First-principles data

r2SCAN run on Ga1 Ni4 Zr1 (space group F4̄3m) finished: unit cell volume (Z = 4) = 304.9 Å³, volume per atom = 12.71 Å³
sX-LDA run on L12 Pt₃Pb (space group Pm3̄m) finished: conventional cell volume = 66.15 Å³, number of formula units Z = 1